Simulation summary

[DFT-PBEsol] Hf3Ti3CN5 (P2/m, monoclinic): cell volume (12 atoms) = 126.6 Å³, volume per atom = 10.55 Å³
[vdW-DF-cx] AlB2-type yttrium disilicide: cell volume (3 atoms) = 56.63 Å³, volume per atom = 18.88 Å³
[DFT-r2SCAN] KNa2BN2 (I4/mmm, tetragonal): cell volume = 181.7 Å³, number of formula units Z = 2, volume per atom = 15.14 Å³
[DFT-PBEsol] Zn2CdSe3 (zinc cadmium selenide) (I212121, orthorhombic): cell volume = 518.9 Å³, number of formula units Z = 4, volume per atom = 21.62 Å³
[DFT-r2SCAN] Na2MnAlS4 (sodium manganese aluminum sulfide) (I-4, tetragonal): cell volume (16 atoms) = 345.0 Å³
[rMS-RPBEl] ZnPt2In intermetallic (Pmm2, orthorhombic): cell volume = 63.89 Å³, number of formula units Z = 1
[DFT-r2SCAN] TaRhZn (P4/mmm): cell volume (Z = 4) = 181.1 Å³, volume per atom = 15.09 Å³
[DFT-r2SCAN] CaCdSi (calcium cadmium silicide) (P63/mmc, hexagonal): cell volume (6 atoms) = 140.5 Å³
[r2SCAN+D4] BiGeSBr3 (P3m1, trigonal): cell volume (6 atoms) = 179.9 Å³
[DFT-r2SCAN] SrCu4Ag intermetallic (Cmmm, orthorhombic): cell volume (12 atoms) = 201.5 Å³
[DFT-r2SCAN] potassium tetrahydroborate (Pm-3n, cubic): cell volume (Z = 6) = 624.6 Å³
[DFT-r2SCAN] InPaGe2O8 (I-4m2, tetragonal): cell volume (Z = 2) = 305.5 Å³
[SOGGA] Ca4Pd4MgZn intermetallic (C2/m, monoclinic): cell volume (20 atoms) = 425.5 Å³
[DFT-r2SCAN] Ta2NbSe12I (P-421c, tetragonal): cell volume = 1819 Å³, number of formula units Z = 4, volume per atom = 28.42 Å³
[GFN1-xTB (tight binding)] In3BP4 (R3m, rhombohedral): cell volume (hexagonal axes) = 555.1 Å³, number of atoms in the cell = 24
[HSE06+D3] ordered Mg0.5Hg0.5Te (I-42d, tetragonal): cell volume = 525.3 Å³, number of atoms in the cell = 16
[r2SCAN+U] CaV5O7 (calcium vanadium oxide) (P21, monoclinic): cell volume = 270.4 Å³, number of atoms in the cell = 26, volume per atom = 10.40 Å³
[DFT-PBEsol] LuIn2GaN4 (lutetium indium gallium nitride) (P3m1, trigonal): cell volume = 117.4 Å³, number of formula units Z = 1
[PET-OMat-S+D3(BJ) (machine-learned potential)] Ga2NAs (P-4m2, tetragonal): cell volume = 66.46 Å³, number of formula units Z = 1, volume per atom = 16.61 Å³
[DFT (LDA)] ZrSnS4 (zirconium tin sulfide) (P-3m1, trigonal): cell volume (6 atoms) = 127.6 Å³, volume per atom = 21.27 Å³
[r2SCAN+rVV10] MgTa2N4 (Cmcm): cell volume = 308.8 Å³, number of formula units Z = 4
[MACE-MPA-0+D3(BJ) (machine-learned potential)] Li2Tl2STe2Se (C2, monoclinic): cell volume = 453.3 Å³, number of formula units Z = 2
[MACE-MPA-0 (machine-learned potential)] CuAu-ordered In0.5Ga0.5Sb: cell volume (4 atoms) = 131.4 Å³, volume per atom = 32.86 Å³
[DFT-PBEsol] SnGe2Se3 (P-3m1): cell volume = 138.3 Å³, number of formula units Z = 1, volume per atom = 23.05 Å³